{"formula": "sanguite (potassium trichlorocuprate(II))", "xc": "r²SCAN+U", "unit cell volume [Å³]": 483.0, "number of formula units Z": 4}
{"formula": "C6H28N6S6Pb2", "sg": "P-1", "xc": "DFT-PBEsol", "unit cell volume [Å³]": 1073, "number of atoms in the cell": 96, "volume per atom [Å³]": 11.18}
{"formula": "MgCd3", "sg": "Pm-3m", "xc": "DFT-PBEsol", "unit cell volume [Å³]": 82.33, "number of atoms in the cell": 4}
{"formula": "AgScTe2 (silver scandium telluride)", "sg": "I-42d", "xc": "DFT (r2SCAN)", "unit cell volume (16 atoms) [Å³]": 544.8}
{"formula": "B3N2As", "sg": "R32", "xc": "r²SCAN+rVV10", "unit cell volume (hexagonal axes) [Å³]": 477.6, "number of atoms in the cell": 36}
{"formula": "MgCu2HfTe4 (magnesium copper hafnium telluride)", "sg": "I-42m", "xc": "PET-OMat-S+D3(BJ) (machine-learned potential)", "unit cell volume (Z = 2) [Å³]": 465.5}
{"formula": "Hf2Sn", "sg": "I4/mmm", "xc": "DFT-PBEsol", "unit cell volume [Å³]": 126.9, "number of atoms in the cell": 6, "volume per atom [Å³]": 21.15}
{"formula": "Sr2Pb3O8", "sg": "C2/m", "xc": "hybrid DFT (HSE06)", "unit cell volume [Å³]": 424.0, "number of formula units Z": 2}
{"formula": "CuSe", "sg": "F-43m", "xc": "PBE+D3(BJ)", "unit cell volume (Z = 4) [Å³]": 158.7, "volume per atom [Å³]": 19.84}
{"formula": "intermetallic RuZnAl2", "sg": "Fm-3m", "xc": "DFT (r2SCAN)", "unit cell volume [Å³]": 219.5, "number of formula units Z": 4, "volume per atom [Å³]": 13.72}
{"formula": "CuTi19N20", "sg": "Imma", "xc": "DFT (r2SCAN)", "unit cell volume (Z = 4) [Å³]": 1518}
{"formula": "WPtS2Se2", "sg": "C2/m", "xc": "r²SCAN+rVV10", "unit cell volume (Z = 2) [Å³]": 247.5}
{"formula": "LiMgAsO4", "sg": "I-4", "xc": "DFT (r2SCAN)", "unit cell volume (Z = 2) [Å³]": 182.3}
{"formula": "InB (indium boride)", "sg": "P2/m", "xc": "DFT (r2SCAN)", "unit cell volume [Å³]": 1238, "number of formula units Z": 36}
{"formula": "YRe2SiC", "sg": "C2/m", "xc": "DFT (r2SCAN)", "unit cell volume (Z = 4) [Å³]": 310.6}
{"formula": "CsCl-type PdLi", "xc": "CHGNet 0.3.0 (machine-learned potential)", "unit cell volume (Z = 1) [Å³]": 26.93}
{"formula": "MgCdZn3O5", "sg": "Imm2", "xc": "SevenNet-l3i5 (machine-learned potential)", "unit cell volume [Å³]": 263.8, "number of atoms in the cell": 20}
{"formula": "Sn2SSe3", "sg": "P3m1", "xc": "SevenNet-0+D3(BJ) (machine-learned potential)", "unit cell volume [Å³]": 144.1, "number of formula units Z": 1}
{"formula": "YbRu2Si2 (ytterbium ruthenium silicide)", "sg": "I4/mmm", "xc": "r²SCAN-L", "unit cell volume [Å³]": 166.1, "number of atoms in the cell": 10, "volume per atom [Å³]": 16.61}
{"formula": "YIn4N5", "sg": "I4/m", "xc": "DFT-PBE", "unit cell volume [Å³]": 268.4, "number of formula units Z": 2, "volume per atom [Å³]": 13.42}
{"formula": "intermetallic Cu11Al", "sg": "P-62m", "xc": "EAM (force field)", "unit cell volume (Z = 1) [Å³]": 141.0}
{"formula": "Ca7FePt24O48", "sg": "Cmmm", "xc": "DFT (r2SCAN)", "unit cell volume [Å³]": 1888, "number of atoms in the cell": 160, "volume per atom [Å³]": 11.80}
{"formula": "Bi2IrO6 (bismuth iridium oxide)", "sg": "P4_2/mnm", "xc": "DFT (r2SCAN)", "unit cell volume (Z = 2) [Å³]": 253.4, "volume per atom [Å³]": 14.08}
{"formula": "CuHgInTe3 (copper mercury indium telluride)", "sg": "Cm", "xc": "HSE06+D3", "unit cell volume [Å³]": 364.6, "number of atoms in the cell": 12}